DFT results

* In3AsSe3 in Cm, temperature: 300, mass of: In, mass: 204.4: Boltzmann equation in r2SCAN+rVV10, with In's mass set to 204.4 off-diagonal share of the phonon thermal conductivity at 300 K from r2SCAN Boltzmann transport with one atomic species assigned a different mass 2.36 %, Γ_4ph/Γ_total of heat-carrying phonons at 300 K (r2SCAN, BTE, mass of one element changed) 31.0 %, phonon MFP at 50% κL accumulation at 300 K from the r2SCAN BTE with the atomic mass of one element modified 29.2 nm, κL along a at 300 K (BTE, r2SCAN, one element's mass modified) 1.87 W m-1 K-1, κl,b (300 K, BTE, r2SCAN, mass substitution on one element) 3.14 W m-1 K-1, phonon thermal conductivity in the c direction at 300 K from the BTE with r2SCAN force constants and one element assigned a different mass 1.71 W m-1 K-1
* In1 Lu1 O3 in Ibca, No. 73, temperature: 300, mass of: In, mass: 27.0: Boltzmann equation in r2SCAN, with In's mass set to 27 off-diagonal share of the phonon thermal conductivity at 300 K from r2SCAN Boltzmann transport with one atomic species assigned a different mass 6.76 %, Γ_4ph/Γ_total of heat-carrying phonons at 300 K (r2SCAN, BTE, mass of one element changed) 2.4 %, phonon MFP at 50% κL accumulation at 300 K from the r2SCAN BTE with the atomic mass of one element modified 105.8 nm, κL along a at 300 K (BTE, r2SCAN, one element's mass modified) 11.21 W m-1 K-1, κl,b (300 K, BTE, r2SCAN, mass substitution on one element) 11.06 W m-1 K-1, phonon thermal conductivity in the c direction at 300 K from the BTE with r2SCAN force constants and one element assigned a different mass 8.70 W m-1 K-1